Calculated properties

1. monoclinic CsRbKH3 (P21/m): r²SCAN+rVV10 hole effective mass along [100] 0.72 m0, hole effective mass along the b axis 4.6 m0, hole effective mass perpendicular to the ab plane 9.1 m0
2. rhombohedral CuTiS2 (R3m): r²SCAN resistivity–mean free path product along the worst axis 108 ×10⁻¹⁶ Ω m², current spin polarization 20 %
3. keutschite (AgCu2AsS4), neutral hydrogen interstitial, 40-atom simulation cell, with respect to the elemental phases: LDA (remark: doubtful: it includes the strain energy of another functional's geometry) energy of formation 0.47 eV
4. tetragonal LaMgCuGe2 (I-4m2): r²SCAN DOS at the Fermi level 0.46 per eV per atom
5. tetragonal Ag2AlBS4 (I-4): HSE calculated smallest direct gap 3.42 eV
6. ZrSe3 (Cmcm): r²SCAN + SOC (remark: The undoped crystal's own electrons and holes change the coefficient by 10 μV/K or more up to 10¹⁹ per cm³ at 600 K and up to 10²⁰ at 900 K, and the second set's often at heavier doping and lower temperature too. Those values, of which some even have their sign reversed, hang on the gap, and on giving electrons and holes the same relaxation time. r2SCAN usually makes a gap too narrow) σa/τ (undoped, 300 K) 0.00039 ×10¹⁸ per Ω m s, σa/τ (undoped, 600 K) 0.19 ×10¹⁸ per Ω m s, σa/τ (undoped, 900 K) 1.9 ×10¹⁸ per Ω m s, relaxation-time-normalized electrical conductivity of the undoped crystal parallel to the b axis at 300 K 3.2e-05 ×10¹⁸ per Ω m s, relaxation-time-normalized electrical conductivity of the undoped crystal parallel to the b axis at 600 K 0.0085 ×10¹⁸ per Ω m s, relaxation-time-normalized electrical conductivity of the undoped crystal parallel to the b axis at 900 K 0.060 ×10¹⁸ per Ω m s
7. Li3UNp3S8 (R-3m): r²SCAN atomisation energy per atom 5.00 eV per atom, ρ_calc 5.83 g/cc, DFT+SOC formation energy -1.815 eV per atom
8. P63/mmc Ti2AlC(0001) on Pm-3m SrTiO3(100): r²SCAN+rVV10 (remark: this method failed a lab check: work of separation) interface separation energy 3.28 J m⁻²
9. trigonal MnCo3Ge2 (P-3m1): r²SCAN, harmonic softest optical mode frequency at the Γ point (r2SCAN, negative for an unstable mode) 154 cm-1, r2SCAN maximum zone-center phonon frequency without the nonanalytic correction 286 cm-1, lowest wavenumber of the cell-doubling phonons calculated with r2SCAN (negative if imaginary) 87 cm-1, largest-magnitude imaginary frequency in the r2SCAN phonon spectrum (shown as negative, 0 if none) 0 cm-1, maximum phonon frequency (r2SCAN) 309 cm-1, ⟨ωph⟩ (r2SCAN) 202 cm-1
10. CrNiIr6 (P4/mmm): r²SCAN principal EFG component Vzz at the Cr site 0.02 ×10²¹ V/m², principal EFG component Vzz at the Ni site -0.87 ×10²¹ V/m², EFG asymmetry parameter η at the Ni site 0.00, magnitude of e²qQ/h at the Ni site 3.41 MHz, highest NQR transition frequency for Ni 1.71 MHz
11. CrCl2 (Pnnm), at 300 K: r²SCAN+U median heat-carrier speed in the least thermally conductive direction 1.3 km s⁻¹, median τph (heat carriers, lowest-κ direction) 5.6 ps
12. InGaMgS4 (R3m): SCAN+rVV10 hole effective mass (harmonic mean over directions) 1.153 m0
13. ZnSn2O5 (Cmcm), interstitial Zn: r²SCAN with HSE06 band edges (remark: further charges may be stable) E(2+/+) - E_VBM 2.65 eV, E_CBM - E(2+/+) 0.09 eV, E(+/0) - E_VBM 2.72 eV, E_CBM - E(+/0) 0.02 eV
14. amorphous 50.9Ta2O5-21.6Al2O3-27.6BaO (mol%): r²SCAN with HSE06's shift (remark: a learned potential made the glass) calculated Tauc optical gap 4.891 eV, refractive index at 633 nm 1.938
15. monoclinic MoPt4Cu (C2/m): r²SCAN magnitude of e²qQ/h at the Cu site 2.80 MHz, highest NQR transition frequency for Cu 1.41 MHz
16. orthorhombic SmPtAl (Pnma): r²SCAN median phonon energy weighted by contribution to the resistivity at 77 K 9.4 meV
17. orthorhombic NbWC2 (Pmm2): BEEF-vdW density of states within about 0.4 eV of the Fermi energy 0.529 states/eV per atom
18. orthorhombic K3AuGe4 (Pmmn): r²SCAN electronic dielectric constant 8.77, ionic contribution to the dielectric constant 4.12, index of refraction 2.96, double refraction 1.478, below-bandgap Fresnel reflectance 0.245, αe 41.9 Å³ per formula unit
19. rhombohedral Mn5Al8, calculated at 300 K: r²SCAN cubic anharmonic force as a percentage of the harmonic force at classical thermal displacements 16, 4ph percentage of the scattering rate of heat-carrying modes 7, 100 × κC/(κP + κC) 20
20. (110) beta-zinc diphosphide surface, outermost layer 2 Zn, subsurface ZnP, from the bulk band edges: r²SCAN surface ionization potential (IP) 4.56 eV
21. tetragonal MgPd4Zn2Ga (P4/mmm): r²SCAN (remark: metallic, and in good metals electrons carry most of the heat) carrier thermal conductivity at 300 K according to the Wiedemann–Franz law 120 W/m-K, Pugh's ductility index (B/G) 3.23, longitudinal wave velocity 4.65 km s⁻¹, shear sound velocity 2.18 km s⁻¹, Debye sound velocity vD 2.45 km s⁻¹, Debye temperature θD 300 K, theoretical minimum κL 0.85 W/m-K
22. V5Ni2Rh5 (C2/m): r²SCAN ΔEf -0.31 eV per atom
23. amorphous As28Ge18Se54: r²SCAN (remark: a learned potential made the glass) εs 10.313
24. ZnIn2SeS3 (P1), at 600 K: r²SCAN+rVV10 median MFP of heat-carrying phonons 47 nm, median group velocity of heat-carrying phonons 2.2 km s⁻¹, thermal-conductivity-weighted median phonon lifetime 20 ps
25. AmOCl (P4/nmm): r²SCAN reflectance at 450 nm 15 %, reflectance at 550 nm 13 %, reflectance at 633 nm 12 %, reflectance at 650 nm 12 %
26. monoclinic Mg4InGaSb2N8 (Pm): r²SCAN+D3(BJ) hole effective mass (harmonic mean over directions) 0.523 m0
27. monoclinic Y2Au2Zn3 (C2/m): r²SCAN ħω_p 4.11 eV, RMS Fermi velocity 5.51 ×10⁵ m/s, interconnect figure of merit ρλ 17.7 ×10⁻¹⁶ Ω m², ωp,min 3.24 eV, highest plasma frequency ωp in any direction 4.87 eV, best-axis ρλ 13.5 ×10⁻¹⁶ Ω m²
28. rhombohedral ZnIn4ON4 (R3m): r²SCAN+rVV10 shear modulus 50 GPa, tensile modulus 135 GPa
29. zinc-blende cadmium telluride, migration of the aluminum interstitial, q = +1: RPA+ on r²SCAN's orbitals (remark: this method missed its lab check) three-dimensional diffusion barrier 0.44 eV
30. K2Mg(H2P2O7)2·2H2O (P-1), holes: HSE06 + SOC (remark: The holes are so heavy that they may hop rather than move in bands, which the calculation assumes) (PF/τ)_max (300 K) 3.3 ×10¹⁰ W/(m K² s), (PF/τ)_max (600 K) 2.7 ×10¹⁰ W/(m K² s), (PF/τ)_max (900 K) 2.4 ×10¹⁰ W/(m K² s)
31. CaCu3Ru4O12 (Im-3): r²SCAN imaginary dielectric function ε2 (interband only) at 3 eV 5.3, imaginary dielectric function ε2 (interband only) at 5 eV 5.9
32. orthorhombic SrPt3O6 (Cmmm): r²SCAN cell volume per atom 12.4 Å³/atom